DFT results

Within r²SCAN, InGa3NP2As (Pmm2) is found to have a longest distance from Ga to its first shell of neighbours of 2.414 Å.

Within r²SCAN, LaZn$_{2}$GaAl (Imm2) (at a pressure of 8 GPa) is found to have a longest distance from Ga to its first shell of neighbours of 2.538 Å and a change in volume of -7.976 %.